First-principles data

* tetragonal CuRh2Ge (P4/mmm): DFT (PBEsol) cell volume (Z = 1) 51.95 Å³
* InAlO2 (R-3m): r2SCAN meta-GGA cell volume (hexagonal axes) 140.3 Å³, number of atoms in the cell 12